We ran hybrid DFT (HSE06) on Be3CdS3Se in No. 25 (+3% [100] uniaxial strain) and found that its calculated direct band gap is 3.484 eV, its strain energy is 5.717 meV atom⁻¹ and its uniaxial stress (+ tensile, − compressive) is 3.448 GPa.